r²SCAN run on BaCoGa₃ (No. 221) finished: energy above the convex hull = 96 meV atom⁻¹, cohesive energy Ec = 3.39 eV/atom, N(EF) = 0.22 per eV per atom, bare electronic specific heat coefficient γ = 2.55 mJ/(mol K²), density ρ = 6.56 g/cm3
PBEsol+DMFT run on Mg3TiAg4 (P4/mmm) finished: Sommerfeld coefficient γ = 15.736 mJ/(mol K²)
r2SCAN+rVV10 run on La6P3TeSe2 (C2/m) finished: energy above the convex hull = 11 meV atom⁻¹, cohesive energy Ec = 5.71 eV/atom, N(EF) = 0.40 per eV per atom, bare electronic specific heat coefficient γ = 11.4 mJ/(mol K²), density ρ = 5.83 g/cm3, formation energy E_f calculated with spin–orbit coupling (SOC) = -2.045 eV/atom
PBEsol+DMFT run on NiAuAgSn2 (P3m1) finished: Sommerfeld coefficient γ = 3.840 mJ/(mol K²)
r2SCAN+rVV10 run on MnSeS (No. 160) finished: vibrational contribution to the entropy at 50 K = 7.2 J/(mol K), vibrational contribution to the entropy at 100 K = 25.2 J/(mol K), vibrational contribution to the entropy at 200 K = 60.6 J/(mol K), vibrational contribution to the entropy at 298 K = 86.4 J/(mol K), vibrational contribution to the entropy at 600 K = 136.2 J/(mol K), vibrational contribution to the entropy at 1000 K = 174.0 J/(mol K)
a learned potential, quasi-harmonic to first order, at constant pressure, without any electrons' part, on a structure that the potential relaxed and DFT didn't run on Li₅Zn₂Ni₃In₅O₁₅ (No. 44) finished: heat capacity at constant pressure at 300 K by a learned potential = 615 J/(mol K)
r²SCAN run on Mg₂GaAs (No. 8) finished: energy above the convex hull = 89 meV atom⁻¹, cohesive energy Ec = 2.75 eV/atom, N(EF) = 0.10 per eV per atom, bare electronic specific heat coefficient γ = 0.92 mJ/(mol K²), density ρ = 3.70 g/cm3
r²SCAN run on YAl₂Si₂ (No. 164) finished: vibrational contribution to the entropy at 50 K = 7.0 J/(mol K), vibrational contribution to the entropy at 100 K = 32.0 J/(mol K), vibrational contribution to the entropy at 200 K = 85.0 J/(mol K), vibrational contribution to the entropy at 298 K = 126.0 J/(mol K), vibrational contribution to the entropy at 600 K = 207.5 J/(mol K), vibrational contribution to the entropy at 1000 K = 270.0 J/(mol K)